crystal  space group  case  theory  surface electron affinity (EA) [eV]
C5H3ClCuNS (100) surface  P21/c  top layer Cl, then H, from the bulk band edges  HSE06  2.08
NaCdSb (001) surface  Pnma  top layer Na, then Sb, from the bulk band edges  r2SCAN+rVV10  3.01
Sr3ScSb3  P21/c  (100) surface, ending in SrSb over Sr, from the bulk band edges  r2SCAN+rVV10  2.90
ZrSnS4  C2/m  sheet, 2 layers  LDA  5.69